Calculated properties

compound	space group	theory	result
MgCu8In3	P3m1	r2SCAN meta-GGA	energy above the ground-state hull 7 meV/atom; cohesive energy per atom 3.41 eV/atom; DOS at E$_{F}$ 0.24 per eV per atom; band-structure Sommerfeld coefficient γ$_{band}$ 6.8 mJ/(mol K²); density ρ 8.43 g cm⁻³
LiInRh$_{4}$O$_{8}$	F-43m, No. 216	r2SCAN meta-GGA	S$_{vib}$(50 K) 11 J/(mol K); S$_{vib}$(100 K) 46 J/(mol K); S$_{vib}$(200 K) 140 J/(mol K); S$_{vib}$(298 K) 230 J/(mol K); S$_{vib}$(600 K) 437 J/(mol K); S$_{vib}$(1000 K) 606 J/(mol K)
YCuGa	C2/m, No. 12	r2SCAN meta-GGA	energy above the ground-state hull 23 meV/atom; cohesive energy per atom 4.18 eV/atom; DOS at E$_{F}$ 0.46 per eV per atom; band-structure Sommerfeld coefficient γ$_{band}$ 3.27 mJ/(mol K²); density ρ 6.53 g cm⁻³
CeY$_{2}$N$_{3}$	P-3m1, No. 164	r2SCAN meta-GGA	energy above the ground-state hull 12 meV/atom; cohesive energy per atom 6.29 eV/atom; DOS at E$_{F}$ 0.33 per eV per atom; band-structure Sommerfeld coefficient γ$_{band}$ 4.62 mJ/(mol K²); density ρ 6.55 g cm⁻³